{"compound": "tetragonal intermetallic CoGa4Al", "space_group": "I4/mcm", "method": "r2SCAN meta-GGA", "magnetic moment per atom [μB per atom]": 0.00}
{"compound": "monoclinic TlMn2In2Cl7 (thallium manganese indium chloride)", "space_group": "C2/m", "method": "r2SCAN+U+rVV10", "E_f [eV atom⁻¹]": -1.32}
{"compound": "willemite-type Zn2GeO4", "system": "-2% uniaxial strain parallel to [0001]", "method": "HSE06 hybrid DFT", "calculated VBM–CBM gap [eV]": 4.05, "observed": "unstrained Zn2GeO4 (R-3): band gap 4.68 eV"}
{"compound": "tetragonal intermetallic IrPt6Cu", "space_group": "I4/mmm", "method": "r2SCAN meta-GGA", "bulk modulus [GPa]": 268}
{"compound": "RaCeAgSe3", "space_group": "Cmcm", "method": "r2SCAN+rVV10", "mean Bader atomic volume of silver [Å^3]": 20.9, "mean Bader atomic volume of radium [Å^3]": 31.2, "mean Bader atomic volume of cerium [Å^3]": 20.9, "mean Bader atomic volume of selenium [Å^3]": 33.9}
{"compound": "rhombohedral Mg3Al2Se6 (magnesium aluminum selenide)", "space_group": "R3", "method": "r2SCAN+rVV10 shifted to the HSE06 gap", "refractive index perpendicular to the c axis at 589 nm": 2.28, "n_c(589 nm)": 2.29}
{"compound": "triclinic RbH2ICl8", "space_group": "P-1", "method": "r2SCAN shifted to the HSE06 gap+SOC", "direct optical absorption onset E_onset at 1 μm⁻¹ [eV]": 2.89, "calculated energy difference ΔE (absorption onset minus band gap) [eV]": 0.00, "direct optical absorption onset E_onset at 10 μm⁻¹ [eV]": 2.89, "589 nm absorption coefficient due to k-conserving transitions [per μm]": 0.00, "ideal PCE at 0.5 μm absorber thickness (direct transitions only) [%]": 5.9}
{"compound": "monoclinic CaLaAgSe3 (calcium lanthanum silver selenide)", "space_group": "P2_1/m", "method": "r2SCAN meta-GGA", "volume per atom [Å³/atom]": 27.2}
{"compound": "cubic intermetallic CaScZn4", "space_group": "F-43m", "method": "DFT (PBEsol)", "softest optical mode frequency at q = 0 (negative if unstable) [cm^-1]": 109.8, "dimensionless electron–phonon coupling λ_el-ph": 0.350, "electronic MFP λ_e (T = 300 K) [nm]": 6.845}
{"compound": "trigonal ordered Ga0.625Al0.375Te0.375Se0.625", "space_group": "P3m1", "system": "under 1 GPa", "method": "HSE06+D3", "calculated minimum direct band gap [eV]": 1.365, "hole effective mass (harmonic mean over directions) [m0]": 0.298}
{"compound": "hexagonal intermetallic Y6RhBi2", "space_group": "P-62m", "method": "r2SCAN+rVV10", "bulk modulus [GPa]": 65}
{"compound": "Ge", "system": "Ti hopping between interstitial positions, diamond-cubic, +1 charge state, unpaired electrons: 3", "method": "HSE06 hybrid DFT", "activation energy for 3D migration [eV]": 1.26}